Computed values

## Sr₇CdGa₁₆Te₁₆Se₁₆ (No. 3), element: Cd
a learned potential, harmonic, on a structure that the potential relaxed and DFT didn't results
MLIP-predicted lowest ω_opt(Γ) (< 0 if imaginary): 33 cm^-1
highest zone-centre mode wavenumber from an ML force field neglecting LO/TO splitting: 280 cm^-1
MLIP-predicted frequency of the softest cell-doubling mode (negative for an unstable mode): 20 cm^-1
largest imaginary phonon frequency from a machine-learning potential (given as negative, 0 if none): 0 cm^-1
highest phonon wavenumber calculated with a machine-learning force field: 280 cm^-1
mean phonon frequency ⟨ω⟩ (MLIP): 133 cm^-1

## Ti4WC5 (R-3m), element: W
a learned potential, harmonic, on a structure that the potential relaxed and DFT didn't results
MLIP-predicted lowest ω_opt(Γ) (< 0 if imaginary): 101 cm^-1
highest zone-centre mode wavenumber from an ML force field neglecting LO/TO splitting: 732 cm^-1
MLIP-predicted frequency of the softest cell-doubling mode (negative for an unstable mode): 58 cm^-1
largest imaginary phonon frequency from a machine-learning potential (given as negative, 0 if none): 0 cm^-1
highest phonon wavenumber calculated with a machine-learning force field: 742 cm^-1
mean phonon frequency ⟨ω⟩ (MLIP): 441 cm^-1

## AgIn(SO₄)₂ (No. 12)
a learned potential, harmonic, on a structure that the potential relaxed and DFT didn't results
MLIP-predicted lowest ω_opt(Γ) (< 0 if imaginary): 39 cm^-1
highest zone-centre mode wavenumber from an ML force field neglecting LO/TO splitting: 1308 cm^-1
MLIP-predicted frequency of the softest cell-doubling mode (negative for an unstable mode): 22 cm^-1
largest imaginary phonon frequency from a machine-learning potential (given as negative, 0 if none): 0 cm^-1
highest phonon wavenumber calculated with a machine-learning force field: 1331 cm^-1
mean phonon frequency ⟨ω⟩ (MLIP): 485 cm^-1

## CaBe5N4 (I-4)
a learned potential, harmonic, on a structure that the potential relaxed and DFT didn't results
MLIP-predicted lowest ω_opt(Γ) (< 0 if imaginary): 203 cm^-1
highest zone-centre mode wavenumber from an ML force field neglecting LO/TO splitting: 952 cm^-1
MLIP-predicted frequency of the softest cell-doubling mode (negative for an unstable mode): 155 cm^-1
largest imaginary phonon frequency from a machine-learning potential (given as negative, 0 if none): 0 cm^-1
highest phonon wavenumber calculated with a machine-learning force field: 1068 cm^-1
mean phonon frequency ⟨ω⟩ (MLIP): 571 cm^-1

## SrSc₂SiO₆ (No. 62)
PET-MAD, harmonic, on a structure that the potential relaxed and DFT didn't results
MLIP-predicted lowest ω_opt(Γ) (< 0 if imaginary): 78 cm^-1
highest zone-centre mode wavenumber from an ML force field neglecting LO/TO splitting: 995 cm^-1
MLIP-predicted frequency of the softest cell-doubling mode (negative for an unstable mode): 47 cm^-1
largest imaginary phonon frequency from a machine-learning potential (given as negative, 0 if none): 0 cm^-1
highest phonon wavenumber calculated with a machine-learning force field: 1022 cm^-1
mean phonon frequency ⟨ω⟩ (MLIP): 400 cm^-1